First-principles data

| Crystal | Symmetry | System | Method | Result |
|---|---|---|---|---|
| VOI | Pmmn | - | HSE06 | maximum absolute local magnetic moment on V (atomic-sphere integration) 1.54 μB |
| Zn2LaGeC | No. 63 | (001) biaxial strain, ε = +0.8% | PET-MAD-S 1.6 (machine-learned potential) | average volume per atom 17.5 Å³/atom |
| intermetallic Ti4NbPt5 | No. 123 | - | r2SCAN | N(EF) with SOC 0.61 per eV per atom; SOC-corrected cohesive energy 5.99 eV/atom |
| weberite-type NbGd3O7 | No. 20 | - | r2SCAN | occupation n_2p per O atom 4.9; occupied O 2p band centre relative to the VBM -2.11 eV |
| Li2GeTe3 | No. 36 | - | r2SCAN | average volume per atom 30.8 Å³/atom |
| MnCoGe4 (manganese cobalt germanide) | No. 87 | - | r2SCAN | principal component of the electric field gradient at the cobalt site -1.09 ×10²¹ V/m²; (Vxx − Vyy)/Vzz at the Co site 0.00; magnitude of e²qQ/h at the Co site 11.1 MHz; highest Co NQR frequency 2.37 MHz; principal component of the electric field gradient at the germanium site -5.64 ×10²¹ V/m²; (Vxx − Vyy)/Vzz at the Ge site 0.82 |
| ReI3 | P21/m | Se on I's site, site 2e at 0.46 0.25 0.56 | r2SCAN+rVV10 with HSE06 band edges | no. of unpaired electrons for defect charge 0 1; no. of unpaired electrons for defect charge -1 0.00 |
| VOF3 (vanadium trifluoride oxide) | No. 14 | (100)-oriented surface, F termination above O, from the bulk band edges | HSE06 | E_vac − E_VBM 11.24 eV |